Calculated properties

According to DFT-r2SCAN, Pt3Zn2S2 (R-3m, no. 166) has a magnetic moment of 0.00 μB per formula unit.

At the DFT-r2SCAN level, Ga3ZrO6 (Pnnm, no. 58) shows a total magnetic moment of 0.00 μB per formula unit.

According to r2SCAN+rVV10, Cs2NaGaP2 (Ibam, no. 72) has a total spin moment of 0.00 μB/formula unit.

At the DFT-PBEsol level, CsAlTiO4 (F-43m, no. 216) shows a magnetic moment per formula unit of 0.00 μB.

At the DFT-r2SCAN level, GdCoC2 (Cc, no. 9) (remark: another spin order may be lower) shows a magnetic moment of 7.02 μB/formula unit.

According to r2SCAN+D4, GaMoO4 (C2/m, no. 12) has a net magnetic moment of 0.00 μB per formula unit.

At the r2SCAN+rVV10 level, Mn2ReCdGe2 (Cccm, no. 66) (remark: another spin order may be lower) shows a net moment per formula unit of 7.15 μB.

At the r2SCAN+U level, Fe3Cr2Ti(PO4)6 (P1, no. 1) shows a net magnetic moment of 2.00 μB/formula unit.

According to r2SCAN+rVV10, wurtzite-derived Mg2SbN3 (Cmc2_1, no. 36) has a magnetic moment of 0.00 μB/formula unit.

At the r2SCAN+rVV10 level, InZr3S6 (R-3, no. 148) shows a magnetic moment per formula unit of 0.00 μB.

According to r2SCAN+rVV10, ErSeI (Pmmn, no. 59) (remark: 4f moments left out) has a magnetic moment per formula unit of 0.00 μB.

At the r2SCAN+U level, Rb2MgCrF6 (Cmc2_1, no. 36) (remark: the magnetic order is undecided) shows a total magnetic moment of 4.0 μB/formula unit.

According to DFT-r2SCAN, MnRhIrGa (F-43m, no. 216) has a magnetic moment per formula unit of 0.00 μB.

At the DFT-r2SCAN level, LaTaO4 (Pna2_1, no. 33) shows a net magnetic moment of 0.00 μB per formula unit.

At the vdW-DF-cx level, CdInS2Cl (P3m1, no. 156) shows a net magnetic moment of 0.00 μB/formula unit.

According to AM05, Fe3Co2Ga (C2/m, no. 12) (remark: another spin order may be lower) has a net moment per formula unit of 10.57 μB.

According to DFT-r2SCAN, CdH (Fm-3m) has a total magnetic moment of 0.00 μB/formula unit.

At the DFT (LDA) level, ZnSc2O4 spinel shows a magnetic moment of 0.00 μB per formula unit.

According to DFT-r2SCAN, BaCu2P4 (Cmce, no. 64) has a magnetic moment of 0.00 μB/formula unit.

According to DFT-r2SCAN, BiTi8O7 (Cmmm, no. 65) has a net magnetic moment of 0.89 μB/formula unit.

At the r2SCAN+rVV10 level, MoTeSe (C2/m, no. 12) shows a magnetic moment of 0.00 μB/formula unit.

According to DFT-PBEsol, MnFe2Pb3 (Cmmm, no. 65) (remark: another spin order may be lower) has a total spin moment of 8.43 μB per formula unit.

At the DFT-PBEsol level, Li3NbO4 (Pmn2_1, no. 31) shows a total spin moment per formula unit of 0.00 μB.

At the DFT-r2SCAN level, LiBe6H13 (P2_1/c, no. 14) shows a magnetic moment of 0.00 μB/formula unit.